Calculated properties

* SrAg5F8 (space group I-4m2): DFT (r2SCAN) distance to the convex hull 42 meV per atom, cohesive energy 3.48 eV/atom, crystal density 6.20 g/cm^3
* Na4ZnBr6 (space group Cc): r2SCAN+rVV10 distance to the convex hull 60 meV per atom, cohesive energy 2.90 eV/atom, crystal density 3.19 g/cm^3
* C14H11Cl2N (space group P21): r2SCAN+rVV10 distance to the convex hull 238 meV per atom, cohesive energy 5.07 eV/atom, crystal density 1.52 g/cm^3
* KAuTe3 (space group C2/c): r2SCAN+rVV10 distance to the convex hull 31 meV per atom, cohesive energy 2.89 eV/atom, crystal density 6.08 g/cm^3, spin-orbit-corrected formation energy per atom -0.430 eV/atom
* Rb6MnTe4 (space group P63mc): r2SCAN+rVV10 distance to the convex hull 0.0 meV per atom, cohesive energy 2.83 eV/atom, crystal density 3.77 g/cm^3, spin-orbit-corrected formation energy per atom -1.148 eV/atom
* In2SiClF5 (space group I4mm): DFT (r2SCAN) distance to the convex hull 64 meV per atom, cohesive energy 4.16 eV/atom, crystal density 3.87 g/cm^3
* Pb5Mn3Cl16 (space group Cm): r2SCAN+U+rVV10 distance to the convex hull 78 meV per atom, crystal density 4.19 g/cm^3, spin-orbit-corrected formation energy per atom -1.339 eV/atom
* RaSr5Te6 (space group C2/m): r2SCAN+rVV10 distance to the convex hull 16 meV per atom, cohesive energy 4.22 eV/atom, crystal density 5.11 g/cm^3, spin-orbit-corrected formation energy per atom -2.009 eV/atom